Computed values

Formula	Space group	Theory	Result
orthorhombic Pd₈AgBi₂	No. 71	r²SCAN	field gradient Vzz (Ag) -0.86 ×10²¹ V/m²; field gradient's asymmetry (Ag) 0.32; field gradient Vzz (Bi) -14.4 ×10²¹ V/m²; field gradient's asymmetry (Bi) 0.42; quadrupole coupling size (Bi) 147 MHz; highest NQR line (Bi) 24.1 MHz
KAgCd2Br6	C2/c	r2SCAN+rVV10	field gradient Vzz (K) -1.29 ×10²¹ V/m²; field gradient's asymmetry (K) 0.32; quadrupole coupling size (K) 1.88 MHz; highest NQR line (K) 0.957 MHz; field gradient Vzz (Ag) -9.53 ×10²¹ V/m²; field gradient's asymmetry (Ag) 0.20
monoclinic KNa₂InCl₄	No. 10	r2SCAN+rVV10	field gradient Vzz (K) -1.43 ×10²¹ V/m²; field gradient's asymmetry (K) 0.02; quadrupole coupling size (K) 2.09 MHz; highest NQR line (K) 1.05 MHz; field gradient Vzz (In) -1.79 ×10²¹ V/m²; field gradient's asymmetry (In) 0.38
cubic Ba₂LaRhO₆	No. 225	r²SCAN	field gradient Vzz (Ba) 0.00 ×10²¹ V/m²; field gradient Vzz (La) 0.00 ×10²¹ V/m²; field gradient Vzz (Rh) 0.00 ×10²¹ V/m²; field gradient Vzz (O) 5.83 ×10²¹ V/m²; field gradient's asymmetry (O) 0.00; quadrupole coupling size (O) 3.61 MHz
tetragonal FeTiMoO₆	No. 102	r2SCAN+U	field gradient Vzz (Mo) 2.06 ×10²¹ V/m²; field gradient's asymmetry (Mo) 0.71; quadrupole coupling size (Mo) 1.10 MHz; highest NQR line (Mo) 0.304 MHz
cubic Cs₂HgGeCl₆	No. 225	r2SCAN+rVV10	field gradient Vzz (Cs) 0.00 ×10²¹ V/m²; field gradient Vzz (Hg) 0.00 ×10²¹ V/m²; field gradient Vzz (Ge) 0.00 ×10²¹ V/m²; field gradient Vzz (Cl) 15.1 ×10²¹ V/m²; field gradient's asymmetry (Cl) 0.00; quadrupole coupling size (Cl) 29.8 MHz
orthorhombic CaMn₂B₆	No. 71	r²SCAN	field gradient Vzz (Ca) -1.61 ×10²¹ V/m²; field gradient's asymmetry (Ca) 0.95; quadrupole coupling size (Ca) 1.59 MHz; highest NQR line (Ca) 0.308 MHz; field gradient Vzz (Mn) -2.05 ×10²¹ V/m²; field gradient's asymmetry (Mn) 0.80
FeRhP6	C2/m	r²SCAN	field gradient Vzz (Fe) 5.78 ×10²¹ V/m²; field gradient's asymmetry (Fe) 0.35; field gradient Vzz (Rh) 3.05 ×10²¹ V/m²; field gradient's asymmetry (Rh) 0.53
orthorhombic CsUTiTe₅	No. 51	r2SCAN+rVV10	field gradient Vzz (Cs) 1.62 ×10²¹ V/m²; field gradient's asymmetry (Cs) 0.61; quadrupole coupling size (Cs) 0.134 MHz; highest NQR line (Cs) 0.028 MHz; field gradient Vzz (Ti) -2.89 ×10²¹ V/m²; field gradient's asymmetry (Ti) 0.04
monoclinic K₂Cd₃Ge₂S₈	No. 5	r2SCAN+rVV10	field gradient Vzz (K) 0.50 ×10²¹ V/m²; field gradient's asymmetry (K) 0.80; quadrupole coupling size (K) 0.724 MHz; highest NQR line (K) 0.399 MHz; field gradient Vzz (Ge) 2.79 ×10²¹ V/m²; field gradient's asymmetry (Ge) 0.94
monoclinic Pu₂N₂F	No. 12	r²SCAN	field gradient Vzz (N) -0.169 ×10²¹ V/m²; field gradient's asymmetry (N) 0.27; quadrupole coupling size (N) 0.084 MHz; highest NQR line (N) 0.068 MHz; field gradient Vzz (F) -1.78 ×10²¹ V/m²; field gradient's asymmetry (F) 0.28
monoclinic AgSbTe	No. 12	r2SCAN+rVV10	field gradient Vzz (Ag) 11.5 ×10²¹ V/m²; field gradient's asymmetry (Ag) 0.60; field gradient Vzz (Sb) -14.7 ×10²¹ V/m²; field gradient's asymmetry (Sb) 0.98; quadrupole coupling size (Sb) 193 MHz; highest NQR line (Sb) 51.3 MHz
monoclinic C₁₀H₈ClN₃O₄	No. 4	r2SCAN+rVV10	field gradient Vzz (Cl) 35.9 ×10²¹ V/m²; field gradient's asymmetry (Cl) 0.13; quadrupole coupling size (Cl) 71.0 MHz; highest NQR line (Cl) 35.6 MHz
monoclinic V₂I₃Br	No. 12	r2SCAN+U+rVV10	field gradient Vzz (Br) -6.12 ×10²¹ V/m²; field gradient's asymmetry (Br) 0.56; quadrupole coupling size (Br) 45.7 MHz; highest NQR line (Br) 24.0 MHz
orthorhombic V₄W₃Al	No. 47	r²SCAN	field gradient Vzz (Al) 1.06 ×10²¹ V/m²; field gradient's asymmetry (Al) 0.50; quadrupole coupling size (Al) 3.76 MHz; highest NQR line (Al) 1.08 MHz
NiAs-type NiBi	No. 194	r²SCAN	field gradient Vzz (Ni) -2.45 ×10²¹ V/m²; field gradient's asymmetry (Ni) 0.00; quadrupole coupling size (Ni) 9.58 MHz; highest NQR line (Ni) 4.79 MHz; field gradient Vzz (Bi) 15.7 ×10²¹ V/m²; field gradient's asymmetry (Bi) 0.00
Ti5Cr	Cmmm	r²SCAN	field gradient Vzz (Cr) 1.97 ×10²¹ V/m²; field gradient's asymmetry (Cr) 0.40; quadrupole coupling size (Cr) 7.15 MHz; highest NQR line (Cr) 3.67 MHz
monoclinic Am₂OI₃	No. 12	r2SCAN+rVV10	field gradient Vzz (O) 2.16 ×10²¹ V/m²; field gradient's asymmetry (O) 0.25; quadrupole coupling size (O) 1.34 MHz; highest NQR line (O) 0.396 MHz
rhombohedral TlH₃F₄	No. 167	r²SCAN	field gradient Vzz (Tl) 2.58 ×10²¹ V/m²; field gradient's asymmetry (Tl) 0.00; field gradient Vzz (H) 2.54 ×10²¹ V/m²; field gradient's asymmetry (H) 0.01; quadrupole coupling size (H) 0.175 MHz; highest NQR line (H) 0.132 MHz
monoclinic Mg₂In₆Bi	No. 12	r²SCAN	field gradient Vzz (Mg) 0.33 ×10²¹ V/m²; field gradient's asymmetry (Mg) 0.64; quadrupole coupling size (Mg) 1.58 MHz; highest NQR line (Mg) 0.443 MHz; field gradient Vzz (Bi) -33.4 ×10²¹ V/m²; field gradient's asymmetry (Bi) 0.25
cubic Cu₆ZrWS₈	No. 216	r²SCAN	field gradient Vzz (Cu) 4.94 ×10²¹ V/m²; field gradient's asymmetry (Cu) 0.44; quadrupole coupling size (Cu) 26.3 MHz; highest NQR line (Cu) 13.5 MHz; field gradient Vzz (Zr) 0.00 ×10²¹ V/m²; field gradient Vzz (W) 0.00 ×10²¹ V/m²
Na6HF5	C2/m	r²SCAN	field gradient Vzz (H) 0.00 ×10²¹ V/m²
monoclinic Na₂AgPaCl₈	No. 10	r2SCAN+rVV10	field gradient Vzz (Na) 0.70 ×10²¹ V/m²; field gradient's asymmetry (Na) 0.14; quadrupole coupling size (Na) 1.75 MHz; highest NQR line (Na) 0.879 MHz; field gradient Vzz (Ag) -16.1 ×10²¹ V/m²; field gradient's asymmetry (Ag) 0.22
trigonal CuInSe₂	No. 156	r2SCAN+rVV10	field gradient Vzz (Cu) 6.65 ×10²¹ V/m²; field gradient's asymmetry (Cu) 0.00; quadrupole coupling size (Cu) 35.4 MHz; highest NQR line (Cu) 17.7 MHz; field gradient Vzz (In) -10.9 ×10²¹ V/m²; field gradient's asymmetry (In) 0.00